Simulation summary

## amorphous Ni66Si34
r2SCAN meta-GGA results
remark: a learned potential made the glass
c<sub>v</sub> (harmonic, 100 K): 0.245 J g⁻¹ K⁻¹
c<sub>v</sub> (harmonic, 150 K): 0.345 J g⁻¹ K⁻¹
c<sub>v</sub> (harmonic, 200 K): 0.403 J g⁻¹ K⁻¹
c<sub>v</sub> (harmonic, 250 K): 0.437 J g⁻¹ K⁻¹
c<sub>v</sub> (harmonic, 300 K): 0.459 J g⁻¹ K⁻¹
c<sub>v</sub> (harmonic, 400 K): 0.482 J g⁻¹ K⁻¹

## amorphous Si oxynitride with 83% N
r²SCAN+rVV10 results
remark: a learned potential made the glass
c<sub>v</sub> (harmonic, 500 K): 0.955 J g⁻¹ K⁻¹
c<sub>v</sub> (harmonic, 600 K): 1.03 J g⁻¹ K⁻¹

## a-Si-Te-Ga-Se (30 at.% Te, 20 at.% Ga and 16 at.% Se, balance Si)
r²SCAN+rVV10 results
remark: a learned potential made the glass
c<sub>v</sub> (harmonic, 100 K): 0.200 J g⁻¹ K⁻¹
c<sub>v</sub> (harmonic, 150 K): 0.248 J g⁻¹ K⁻¹
c<sub>v</sub> (harmonic, 200 K): 0.276 J g⁻¹ K⁻¹
c<sub>v</sub> (harmonic, 250 K): 0.294 J g⁻¹ K⁻¹
c<sub>v</sub> (harmonic, 300 K): 0.305 J g⁻¹ K⁻¹
c<sub>v</sub> (harmonic, 400 K): 0.317 J g⁻¹ K⁻¹

## a-Ni-N-Zr (27 at.% N and 19 at.% Zr, balance Ni)
r2SCAN meta-GGA results
remark: a learned potential made the glass; the alloy has partly unmixed
c<sub>v</sub> (harmonic, 500 K): 0.443 J g⁻¹ K⁻¹
c<sub>v</sub> (harmonic, 600 K): 0.451 J g⁻¹ K⁻¹

## a-Si<sub>0.47</sub>C<sub>0.53</sub>:H (34 at.% H, 2.326 g/cc)
r²SCAN+rVV10 results
remark: a learned potential made the glass
c<sub>v</sub> (harmonic, 100 K): 0.189 J g⁻¹ K⁻¹
c<sub>v</sub> (harmonic, 150 K): 0.366 J g⁻¹ K⁻¹
c<sub>v</sub> (harmonic, 200 K): 0.544 J g⁻¹ K⁻¹
c<sub>v</sub> (harmonic, 250 K): 0.712 J g⁻¹ K⁻¹
c<sub>v</sub> (harmonic, 300 K): 0.860 J g⁻¹ K⁻¹
c<sub>v</sub> (harmonic, 400 K): 1.09 J g⁻¹ K⁻¹

## a-Se-As-Sb-Ga (30 at.% As, 15 at.% Sb and 5 at.% Ga, balance Se)
r²SCAN+rVV10 results
remark: a learned potential made the glass
c<sub>v</sub> (harmonic, 100 K): 0.213 J g⁻¹ K⁻¹
c<sub>v</sub> (harmonic, 150 K): 0.251 J g⁻¹ K⁻¹
c<sub>v</sub> (harmonic, 200 K): 0.269 J g⁻¹ K⁻¹
c<sub>v</sub> (harmonic, 250 K): 0.279 J g⁻¹ K⁻¹
c<sub>v</sub> (harmonic, 300 K): 0.284 J g⁻¹ K⁻¹
c<sub>v</sub> (harmonic, 400 K): 0.290 J g⁻¹ K⁻¹

## amorphous Fe-P-C alloy (16 at.% P and 7 at.% C, balance Fe)
r2SCAN meta-GGA results
remark: a learned potential made the glass
c<sub>v</sub> (harmonic, 100 K): 0.247 J g⁻¹ K⁻¹
c<sub>v</sub> (harmonic, 150 K): 0.344 J g⁻¹ K⁻¹
c<sub>v</sub> (harmonic, 200 K): 0.399 J g⁻¹ K⁻¹
c<sub>v</sub> (harmonic, 250 K): 0.432 J g⁻¹ K⁻¹
c<sub>v</sub> (harmonic, 300 K): 0.453 J g⁻¹ K⁻¹
c<sub>v</sub> (harmonic, 400 K): 0.476 J g⁻¹ K⁻¹

## a-Zr-Ba-Hf-O (cation ratio Zr:Ba:Hf = 52:33:15)
r²SCAN+rVV10 results
remark: a learned potential made the glass
c<sub>v</sub> (harmonic, 500 K): 0.415 J g⁻¹ K⁻¹
c<sub>v</sub> (harmonic, 600 K): 0.426 J g⁻¹ K⁻¹